Computed values

formula, space group, case, lab value, method, remark, result
InGa3Tl4Se8 (indium gallium thallium selenide), P3m1, +1% biaxial strain in the (0001) plane, -, r2SCAN0, -, theoretical bandgap energy 0.92 eV
Zr-Au compound Zr2Au3, P4/nmm, -, -, DFT (r2SCAN), -, elastic stiffness C11 186 GPa; elastic stiffness C12 142 GPa; elastic stiffness C13 117 GPa; elastic stiffness C33 238 GPa; elastic stiffness C44 64.6 GPa; elastic stiffness C66 99.1 GPa
W2Mo3S4Se6, Cm, -, -, r2SCAN+D3(BJ)-ATM, doubtful: it includes the strain energy of another functional's geometry, formation energy from the elements -0.84 eV atom⁻¹
Ag2BeSnTe4, I-42m, -, -, GW (G0W0 from HSE06), -, QP renormalization factor Z_VBM 0.71; spectral weight of the quasiparticle peak at the CBM 0.72
Cu3GaTe4, I-42m, -, -, r2SCAN+rVV10, -, incompressibility 62 GPa
wurtz-kesterite Ag2FeSiS4, -, -, -, r2SCAN+rVV10, -, maximum atom-resolved spin moment 3.359 μB
SiGe, P6_3mc, -, -, DFT-PBEsol, -, theoretical minimum vertical band gap 0.658 eV
BeInPO4, Pna2_1, -, -, hybrid DFT (HSE06), -, theoretical direct gap E_g^dir 3.60 eV; theoretical SOC-corrected band gap 3.18 eV
TlI, Fm-3m, -, TlI (Cmcm): bulk modulus 17.1 GPa, r2SCAN+rVV10, -, incompressibility 18 GPa
KAmMo2O8 (potassium americium molybdenum oxide), C2/c, -, -, DFT (r2SCAN), -, formation energy from the elements -2.49 eV atom⁻¹
Ti-Pt-Zn compound Ti5PtZn2, I4/mmm, -, -, DFT (r2SCAN), -, mean atoms-in-molecules (AIM) basin volume for Ti 12.4 Å^3; mean atoms-in-molecules (AIM) basin volume for Pt 27.6 Å^3; mean atoms-in-molecules (AIM) basin volume for Zn 18.2 Å^3
In-Sn-Bi compound In5Sn4Bi2, C2/m, -, -, DFT (r2SCAN), -, main component V_zz of the EFG tensor at Bi 17.9 ×10²¹ V/m²; asymmetry parameter of the electric field gradient at Bi 0.97; Bi quadrupolar coupling constant C_Q (absolute value) 182 MHz; frequency of the uppermost Bi NQR line 27.9 MHz
YCu3P2, C2/m, -, -, DFT (r2SCAN), -, mean atoms-in-molecules (AIM) basin volume for Y 15.1 Å^3; mean atoms-in-molecules (AIM) basin volume for Cu 12.5 Å^3; mean atoms-in-molecules (AIM) basin volume for P 20.5 Å^3
Sr-Pd-Zn compound SrPdZn6, P4/mmm, -, -, DFT (r2SCAN), -, first-neighbor distance r(Zn–Zn) 2.52 Å; shortest Pd–Zn distance 2.56 Å; shortest Sr–Zn distance 3.33 Å
P42/nmc Zn3P2(001) on Fm-3m MgSe(100), -, -, -, r2SCAN+rVV10, -, work of separation W_sep 0.657 J m-2; shortest interfacial contact distance 2.52 Å; dipole potential step across the interface 1.61 eV
Sr3MgPtO6 (strontium magnesium platinum oxide), R-3c, "(10-11) facet, outermost layer O, subsurface SrMg, from the bulk band edges", -, DFT (r2SCAN), -, surface EA 0.89 eV
Pb5Sn3Se8 (lead tin selenide), R-3m, -, -, DFT-PBEsol, -, volume per atom 27.6 Å^3/atom
potassium niobate (010) [Amm2] with a CuAl(001) [C2/m] overlayer, -, -, -, r2SCAN+rVV10 with HSE06 band edges, this method failed a lab check: a barrier's change between two metals on one substrate, Schottky barrier height for electrons -0.11 eV; Schottky barrier height for holes 3.40 eV
BaCo2F6 (barium cobalt fluoride), P-31m, -, -, r2SCAN+U, -, linear pressure coefficient of E_g -17.2 meV/GPa; theoretical V(dE_g/dV) 1.18 eV; theoretical dE_g^dir/d ln V 0.79 eV; log-log slope of magnetic moment versus volume 0.00; bulk modulus (K) 68.6 GPa
Sr2CuF8 (strontium copper fluoride), C2/m, -, -, GAM, doubtful: it includes the strain energy of another functional's geometry, formation energy from the elements -2.56 eV atom⁻¹
Nb3Co2Si (niobium cobalt silicide), Fd-3m, -, -, DFT (r2SCAN), -, per-axis rms displacement of Nb atoms from equilibrium at 298 K 0.078 Å; per-axis rms displacement of Co atoms from equilibrium at 298 K 0.069 Å; per-axis rms displacement of Si atoms from equilibrium at 298 K 0.070 Å
Ge(TeO3)2, P2_1/c, -, -, DFT (r2SCAN), -, heat capacity per unit mass at constant volume and 298 K 0.389 kJ/(kg K)
V-Mo-Mn compound V2MoMn, Fm-3m, -, -, r2SCAN+SOC, -, V orbital magnetic moment (spin quantization axis along a) -0.023 μB; Mo orbital magnetic moment (spin quantization axis along a) -0.006 μB; Mn orbital magnetic moment (spin quantization axis along a) 0.010 μB
Pd-Au-Al compound Pd2Au6Al, C2/m, "(110) facet, 11.6 Å film", -, HSE12s, -, electron work function 4.76 eV